First-principles data

Ir7NiGe4 in C2/m; PBEsol; formation energy: -0.12 eV/atom
BePbZn$_2$S$_4$ in I-42m; PET-OMat-S (machine-learned potential); formation energy: -0.69 eV/atom
Sr$_2$YFeO$_5$ in Cmc2$_1$; r²SCAN+U; formation energy: -2.95 eV/atom
As$_5$P$_3$ in P3m1; rVV10; formation energy: 0.06 eV/atom
Zn$_2$SeCl$_2$ in P-3m1; PBEsol+D3; formation energy: -0.87 eV/atom
PdNi$_2$InSb in P3m1; MS-PBEl; formation energy: -0.28 eV/atom
CoNiBeSi in P2$_1$; r2SCAN; formation energy: -0.41 eV/atom
RbLuP$_2$S$_6$ in P-1; r2SCAN; formation energy: -1.09 eV/atom
K$_3$B$_6$O$_{10}$Br in R3m; optB86b-vdW; formation energy: -2.48 eV/atom
Hf(SeO$_4$)$_2$ in P-3m1; r²SCAN+rVV10; formation energy: -1.49 eV/atom
LaRhZnGe$_2$ in I-4m2; r2SCAN; formation energy: -0.73 eV/atom
BaCd in Pm-3m; r2SCAN; formation energy: -0.35 eV/atom